- Ba₃Gd(BO₃)₃ (R3̄): r2SCAN electric field gradient (EFG) Vzz at barium nuclei -6.93 ×10²¹ V/m², ηQ(Ba) 0.76, absolute value of the nuclear quadrupole coupling constant of barium 39.5 MHz, highest pure quadrupole resonance frequency of barium 21.6 MHz, electric field gradient (EFG) Vzz at boron nuclei 2.64 ×10²¹ V/m², ηQ(B) 0.16
- YAu₂Ge (Cmcm): r2SCAN electric field gradient (EFG) Vzz at yttrium nuclei -2.20 ×10²¹ V/m², ηQ(Y) 0.01, electric field gradient (EFG) Vzz at germanium nuclei 7.33 ×10²¹ V/m², ηQ(Ge) 0.72, absolute value of the nuclear quadrupole coupling constant of germanium 34.7 MHz, highest pure quadrupole resonance frequency of germanium 5.54 MHz
- PdPtBi6 (R-3): r2SCAN+rVV10 DOS at the Fermi level (SOC included) 0.48 per eV per atom
- Pm4NiO7 (C2/m): r2SCAN E_f -3.25 eV/atom
- Ca2NiN2 (I4/mmm): r2SCAN E_f -0.85 eV/atom
- CeU₄CN₄ (R3̄m): r2SCAN electron occupation of the 5f subshell per uranium atom 2.7, centroid of the occupied U 5f PDOS (EF = 0) -0.87 eV, electron occupation of the 2p subshell per carbon atom 2.9, centroid of the occupied C 2p PDOS (EF = 0) -2.05 eV, electron occupation of the 2p subshell per nitrogen atom 3.8, centroid of the occupied N 2p PDOS (EF = 0) -3.61 eV
- SbNSe (P21/c): r2SCAN+rVV10 volume 32.1 Å³ per atom
- SrAu2 (Imma), (101) surface, ending in Sr over 2 Au: r2SCAN scalar surface stress ½ Tr f (positive if tensile) 0.8 N/m
- Sc(IO₃)₃ (R3̄): r2SCAN+rVV10 stiffness coefficient c15 13.7 GPa
- CuGeO₃ (Pnma): r2SCAN+U+rVV10 B0 116 GPa [observed: CuGeO3 (orthorhombic, Pmma): bulk modulus = 39.5 GPa (hydrostatic pressure medium, high-pressure X-ray diffraction)]
- YPd₅Ga (P4/mmm): r2SCAN intensity reflection coefficient at 450 nm 53 %, intensity reflection coefficient at 550 nm 53 %, intensity reflection coefficient at 633 nm 51 %, intensity reflection coefficient at 650 nm 51 %
- Ca₂Ir₂Zn₃ (C2/m): r2SCAN Ca 3d contribution to N(EF) in states per eV per Ca atom 0.31, Ir 5d contribution to N(EF) in states per eV per Ir atom 0.51, Zn 3d contribution to N(EF) in states per eV per Zn atom 0.015